Calculated properties

Q: What does r2SCAN give for Ba6PtZn in P-31c?
A: The Ba–Pt nearest-neighbor distance is 3.15 Å and the Ba–Zn nearest-neighbor distance is 3.39 Å.

Task: estimate the r2SCAN result for Y$_{3}$PO$_{3}$ in C2/m, monoclinic.
Answer: mean Bader atomic volume of yttrium 13.7 Å3, mean Bader atomic volume of phosphorus 33.2 Å3 and mean Bader atomic volume of oxygen 15.2 Å3